First-principles data

At the DFT-r2SCAN level, Sc2IrGa (space group P4/mmm) shows a permittivity at 633 nm (ε1) of -1.9 and a permittivity at 633 nm (ε2) of 21.
At the DSH level, C13H11Br2N2Sb (space group Cm) shows a calculated band gap of 4.38 eV.
At the DFT-r2SCAN level, Y2Co3Ga (space group P63/mmc) shows a unscreened plasma energy of free electrons of 2.39 eV, a least unscreened plasma energy over polarisations of 1.74 eV, a lowest plasmon of 14.60 eV, a plasmonic quality −ε1/ε2 at 633 nm of 0.13, a sunlight absorbed by an opaque piece of 41 % and a daylight through a 10 nm film of 23 %.
At the DFT-r2SCAN level, Mg2Rh5BeB2 (space group P4/mbm) shows a quadrupole coupling size (Be) of 0.053 MHz, a highest NQR line (Be) of 0.026 MHz, a field gradient Vzz (B) of 0.28 ×10²¹ V/m², a field gradient's asymmetry (B) of 0.24, a quadrupole coupling size (B) of 0.277 MHz and a highest NQR line (B) of 0.140 MHz.
At the DFT-PBEsol level, ScPtPdZn (space group I-4m2) shows a density of states within about 0.2 eV of the Fermi level of 0.336 states/eV per atom, a mean Fermi velocity of 6.284 10⁵ m/s, a shear modulus (Hill average) of 58.07 GPa, a Young's modulus (Hill average) of 155.4 GPa, an elastic constant C11 of 200.8 GPa and an elastic constant C12 of 131.6 GPa.
According to MS-PBEl, Fe5RhPt2 (space group I4/mmm) ((001) biaxial strain, ε = +2%) has a density of states within about 0.2 eV of the Fermi level of 0.916 states/eV per atom, a spin polarisation near the Fermi level of -54.97 % and a largest spin moment on one atom of 2.993 μB.
According to DFT-r2SCAN, BaCu5In (space group I-4m2) has a states at the Fermi level of 0.32 per eV per atom.
At the DFT-r2SCAN level, VW7 (space group R-3m) shows a density of 17.83 g/cm³, an energy above competing phases of -1 meV/atom, a cohesive energy of 7.61 eV/atom and a states at Fermi level of 0.38 per eV per atom.
According to DFT-r2SCAN, Ca8LaPd6 (space group R-3) has a mean Bader basin volume (Ca) of 16.5 Å³, a mean Bader basin volume (La) of 24.3 Å³ and a mean Bader basin volume (Pd) of 39.9 Å³.
According to r2SCAN+rVV10, KYGe2Cl8 (space group P-1) has an electron density of states mass of 2.6 m_e, an effective density of conduction states at 300 K of 1e+20 per cm³, a distance to the next conduction band of 0.14 eV, a hole mass of 1.7 m_e, a hole density of states mass of 2.5 m_e and an effective density of valence states at 300 K of 1e+20 per cm³.
At the r2SCAN+rVV10 level, Si4GeSn3 (space group P2) shows a volume of 25.3 Å³ per atom.
At the DFT-HSE06 level, Ba3U2VO9 (space group P-3m1) shows a calculated band gap of 1.67 eV.
At the r2SCAN+rVV10 level, InAsSe (space group C2/m) shows an exfoliation energy of 17.8 meV/Å² and an exfoliation energy without the dispersion term of 3.82 meV/Å².
At the DFT-r2SCAN level, Zr3GaN (space group Cmcm) (+2% axial strain in the [001] direction) shows a lattice constant a of 3.382 Å, a lattice constant b of 11.35 Å, a lattice constant c of 9.027 Å, a density of 6.848 g/cm³, a mean distance to the nearest neighbour of 2.387 Å and a shortest distance from Ga to its first shell of neighbours of 2.822 Å.
According to perturbation theory (r2SCAN), FeAs2 (space group Pnnm) has an electronic permittivity, as AMSET was given it of 21.8.
According to DFT-r2SCAN, 193Ir Mössbauer spectroscopy of Y4IrSe2S (space group Imma) has an isomer shift against Ir metal (Ir) of 3.37 mm/s.
According to r2SCAN+rVV10, the (100) surface plane of InTeI (space group P21/c) (outermost layer I, subsurface Te) has an outer atoms move out from slab middle (I) of 0.02 Å.
At the r2SCAN+rVV10 with HSE06 band edges level, orthorhombic Ge2ON2(110) covered by cubic CaF2(110), coincidence cell 2 shows a valence offset (film less substrate) of -3.47 eV and a conduction offset (film less substrate) of 1.56 eV.
At the r2SCAN with HSE06 band edges level, Cl_{O} in Y2Mo4O15 (space group P21/c) (on the 4e position, fractional coordinates 0.28, 0.65, 0.08) (remark: further charges may be stable) shows a zero phonon line (hole capture at charge 0) of 3.52 eV, a relaxation energy (hole capture at charge 0) of 0.90 eV, a mean phonon energy (hole capture at charge 0) of 77 meV, a classical barrier to nonradiative capture (hole capture at charge 0) of 1.92 eV, an emission peak if radiative (hole capture at charge 0) of 2.62 eV and an emission width at 300 K (hole capture at charge 0) of 0.65 eV.
According to DFT-HSE06, the (100) surface plane of Na2CdTiO4 (space group I-4) (12.7 Å thin film) has a surface electron affinity of 3.15 eV.
According to r2SCAN shifted to the HSE06 gap, CuPtGaO4 (space group Imma) has a refractive index at long wavelengths of 2.78, an electronic permittivity of 7.74, a refractive index at 589 nm of 3.91, a birefringence at long wavelengths of 0.160, a birefringence at 589 nm of 0.480 and an onset of direct absorption at 1 per μm of 1.80 eV.
At the DFT-r2SCAN level, CrAu3 (space group I4/mmm) shows a volume of 16.9 Å³ per atom.
At the DFT-r2SCAN level, Ba2Zn3Sn5 (space group Ibam) shows a field gradient Vzz (Ba) of 1.89 ×10²¹ V/m², a field gradient's asymmetry (Ba) of 0.27, a quadrupole coupling size (Ba) of 10.8 MHz and a highest NQR line (Ba) of 5.47 MHz.
At the DFT-r2SCAN level, Pd4Pt4Bi (space group I4/mmm) shows a plasma frequency of 4.68 eV, a rms Fermi velocity of 3.80 ×10⁵ m/s, a resistivity times mean free path of 9.57 ×10⁻¹⁶ Ω m², a lowest plasma frequency of 4.45 eV, a highest plasma frequency of 5.12 eV and a resistivity times mean free path along best axis of 7.99 ×10⁻¹⁶ Ω m².